First-principles data

Crystal & Symmetry & Theory & Result \\
\hline
SrY₂Au₂ & P4/mbm, No. 127 & r2SCAN & average Bader volume of Sr 22.7 Å^3; average Bader volume of Y 19.0 Å^3; average Bader volume of Au 37.4 Å^3 \\
Rh₅CuZn₆ & Immm, No. 71 & r2SCAN & average Bader volume of Rh 16.3 Å^3; average Bader volume of Cu 12.2 Å^3; average Bader volume of Zn 10.7 Å^3 \\
Cs2LiFe(CN)6 & Fm-3m & r2SCAN & average Bader volume of Cs 40.8 Å^3; average Bader volume of Li 3.2 Å^3; average Bader volume of Fe 7.7 Å^3; average Bader volume of C 10.8 Å^3; average Bader volume of N 21.9 Å^3 \\
C₁₇H₁₀F₆N₂NiOS₂ & P-1, No. 2 & r2SCAN+rVV10 & average Bader volume of F 14.6 Å^3 \\